SevenNet-l3i5 (machine-learned potential) gives Nb3TiN3 (Immm, no. 71) a cell volume V (Z = 2) of 165.8 Å³.

DFT-PBE gives rutile GeO2 (P42/mnm) a cell volume V of 58.50 Å³, a number of formula units Z of 2 and a volume per atom of 9.749 Å³.

DFT-PBEsol predicts that CoNi3Au2Cu2N2 (Fmmm, no. 69) has a cell volume V (Z = 4) of 442.0 Å³.

DFT-HSE06 gives CaPb2SnTe4 (P2/m) a cell volume V of 268.8 Å³, a number of atoms in the cell of 8 and a volume per atom of 33.60 Å³.

DFT-r2SCAN predicts that Pb3GeSn8S8Te2Se2 (Cm, no. 8) has a cell volume V of 1386 Å³, a number of formula units Z of 2 and a volume per atom of 28.88 Å³.

SevenNet-l3i5 (machine-learned potential) predicts that Zr2Ag4Zn3 (Fmmm, no. 69) has a cell volume V of 635.8 Å³ and a number of formula units Z of 4.

DFT-r2SCAN predicts that Zr5Tc4 (I-43m, no. 217) has a cell volume V of 2302 Å³ and a number of atoms in the cell of 126.

r2SCAN+rVV10 gives Te2Se (P63mc, no. 186) a cell volume V (Z = 2) of 183.4 Å³ and a volume per atom of 30.56 Å³.

DFT-r2SCAN predicts that Cu8ScGa7O16 (C2/m, no. 12) has a cell volume V (Z = 2) of 711.0 Å³ and a volume per atom of 11.11 Å³.

DFT-PBE gives EuAl2Ga2 (I4/mmm, no. 139) a cell volume V of 203.0 Å³ and a number of atoms in the cell of 10.

DFT-PBE predicts that BaFeF4 (Cmc21, no. 36) has a cell volume V of 379.7 Å³ and a number of formula units Z of 4.

DFT-r2SCAN gives Re4Ge3 (I-43d) a cell volume V (Z = 4) of 425.6 Å³.

DFT-HSE06 predicts that Ge3Si6C (Cm) has a cell volume V (20 atoms) of 374.9 Å³.

DFT-PBEsol gives PuAl (P4/mmm, no. 123) a cell volume V (Z = 1) of 39.76 Å³.

DFT-PBEsol predicts that Cs2AuBi (Cmcm, no. 63) has a cell volume V (Z = 4) of 677.8 Å³.

DFT-r2SCAN gives ScNiCuZn (F-43m, no. 216) a cell volume V (16 atoms) of 222.2 Å³.

DFT-r2SCAN gives Mg2InGe2 (P4/mbm) a cell volume V (Z = 2) of 208.7 Å³ and a volume per atom of 20.87 Å³.

DFT-r2SCAN predicts that BiGeBO5 (P31) has a cell volume V of 282.0 Å³ and a number of atoms in the cell of 24.

DFT-PBEsol gives Ru2Al7 (P-31m, no. 162) a cell volume V (9 atoms) of 132.7 Å³.

PET-OMat-S (machine-learned potential) gives B2 VRu (Pm-3m, no. 221) a cell volume V (2 atoms) of 27.16 Å³.

DFT (LDA) gives alpha-tungsten a cell volume V of 30.72 Å³, a number of atoms in the cell of 2 and a volume per atom of 15.36 Å³.

PET-MAD-S 1.6 (machine-learned potential) predicts that InAlN2 (Cm, no. 8) has a cell volume V of 204.5 Å³, a number of formula units Z of 4 and a volume per atom of 12.78 Å³.

GFN1-xTB (tight binding) gives Al4PAs3 (Pmm2, no. 25) a cell volume V of 172.4 Å³ and a number of atoms in the cell of 8.

DFT-PBEsol predicts that Ga2Al3P5 (Cm, no. 8) has a cell volume V of 406.5 Å³, a number of atoms in the cell of 20 and a volume per atom of 20.32 Å³.

DFT-r2SCAN gives Ba3InNb2O9 (P-3m1) a cell volume V of 212.7 Å³ and a number of formula units Z of 1.

DFT-r2SCAN gives ZnBeS2 (I-42d) a cell volume V of 268.8 Å³, a number of atoms in the cell of 16 and a volume per atom of 16.80 Å³.

PET-MAD-S 1.6 (machine-learned potential) gives KCl (potassium chloride) (Pm-3m, no. 221) a cell volume V of 53.54 Å³, a number of formula units Z of 1 and a volume per atom of 26.77 Å³.

DFT-PBEsol gives CuAuSb4 (Fdd2, no. 43) a cell volume V (Z = 8) of 1157 Å³ and a volume per atom of 24.11 Å³.

r2SCAN+rVV10 predicts that SnZnS2 (Pm) has a cell volume V of 101.9 Å³ and a number of atoms in the cell of 4.

DFT-r2SCAN gives BaYGaTe4 (Pnma) a cell volume V of 1130 Å³ and a number of atoms in the cell of 28.

HSE06+D3 predicts that ThBeAsN (P4/nmm, no. 129) has a cell volume V (8 atoms) of 131.2 Å³.

DFT-r2SCAN predicts that LaLuW2O8 (C2, no. 5) has a cell volume V of 304.1 Å³ and a number of atoms in the cell of 24.